According to PBEsol, rhombohedral MnFe₂Ni₂ (space group R-3m, rhombohedral) has a volume of the unit cell (hexagonal axes) of 162.2 Å³, a number of formula units Z of 3 and a volume per atom of 10.81 Å³.

According to PBE, zincblende cadmium selenide (space group F-43m, cubic) has a volume of the unit cell (Z = 4) of 238.0 Å³.

At the r²SCAN+rVV10 level, monoclinic Fr₂Nd₂MgCdPo₆ (space group P2₁/m, monoclinic) shows a volume of the unit cell (24 atoms) of 991.9 Å³ and a volume per atom of 41.33 Å³.

According to PBEsol, monoclinic Be₂Ge₂P₃As (space group C2, monoclinic) has a volume of the unit cell (16 atoms) of 285.1 Å³.

At the HSE06 level, tetragonal Al₄SnSiSe₂ (space group I-4, tetragonal) shows a volume of the unit cell of 400.6 Å³ and a number of formula units Z of 2.

According to HSE06, SrPbP (space group P4/nmm) has a volume of the unit cell (6 atoms) of 180.3 Å³ and a volume per atom of 30.06 Å³.

At the PBEsol level, tetragonal K₂TaVO₆ (space group P4/mmm, tetragonal) shows a volume of the unit cell of 118.6 Å³ and a number of formula units Z of 1.

At the MACE-MPA-0 (machine-learned potential) level, monoclinic Ta₂IrNi₈ (space group C2/m, monoclinic) shows a volume of the unit cell of 273.5 Å³ and a number of atoms in the cell of 22.

At the r2SCAN level, triclinic Mg₂Ag₃PdAl₄ (space group P1, triclinic) shows a volume of the unit cell of 170.2 Å³, a number of atoms in the cell of 10 and a volume per atom of 17.02 Å³.

At the r²SCAN+D3(BJ) level, trigonal TeAsBr (space group P3m1, trigonal) shows a volume of the unit cell of 86.09 Å³ and a number of atoms in the cell of 3.

According to r2SCAN, orthorhombic Sr₂MgAlN₃ (space group P2₁2₁2₁, orthorhombic) has a volume of the unit cell (Z = 4) of 413.0 Å³.

According to SevenNet-l3i5 (machine-learned potential), tetragonal LiCuGa₂Se₄ (space group I-4, tetragonal) has a volume of the unit cell of 371.0 Å³, a number of atoms in the cell of 16 and a volume per atom of 23.19 Å³.

According to PBE0, triclinic Ba₂B₁₀O₁₇ (space group P-1, triclinic) (remark: it relaxed far from the starting structure) has a volume of the unit cell (58 atoms) of 634.5 Å³.

At the CHGNet 0.3.0 (machine-learned potential) level, chalcopyrite silver gallium selenide shows a volume of the unit cell of 413.5 Å³ and a number of formula units Z of 4.

According to optB88-vdW, monoclinic ordered Mo₀.₂₅W₀.₇₅ (space group P2/m, monoclinic) has a volume of the unit cell (4 atoms) of 64.30 Å³ and a volume per atom of 16.08 Å³.

According to LDA, hexagonal Co₄CuAg₃ (space group P-6m2, hexagonal) has a volume of the unit cell (Z = 1) of 100.9 Å³ and a volume per atom of 12.61 Å³.

According to rev-vdW-DF2, Mo2SSe3 (space group P1) has a volume of the unit cell of 247.3 Å³, a number of formula units Z of 2 and a volume per atom of 20.61 Å³.

According to r2SCAN, orthorhombic BaCuGe (space group Pnma, orthorhombic) has a volume of the unit cell of 324.5 Å³ and a number of atoms in the cell of 12.

According to r²SCAN+U, monoclinic Mn₃Ge₂O₈ (space group C2, monoclinic) has a volume of the unit cell of 277.4 Å³ and a number of formula units Z of 2.

According to r²SCAN+rVV10, orthorhombic BiAsS₃ (space group Pnma, orthorhombic) has a volume of the unit cell (Z = 4) of 495.6 Å³ and a volume per atom of 24.78 Å³.

According to vdW-DF-C09, trigonal SnMoSe₄ (space group P3m1, trigonal) has a volume of the unit cell of 137.5 Å³, a number of formula units Z of 1 and a volume per atom of 22.91 Å³.

According to r²SCAN+D3(BJ), monoclinic Bi₆S₂Se₂Te₅ (space group C2/m, monoclinic) has a volume of the unit cell (Z = 2) of 966.7 Å³ and a volume per atom of 32.22 Å³.

At the r²SCAN+D3(BJ)-ATM level, Ba5SrSO5 (space group Cm) shows a volume of the unit cell of 534.1 Å³ and a number of atoms in the cell of 24.

At the PET-MAD-S 1.6 (machine-learned potential) level, tetragonal Cs₂Pb₂Cl₃Br₃ (space group P-4m2, tetragonal) shows a volume of the unit cell of 392.7 Å³ and a number of formula units Z of 1.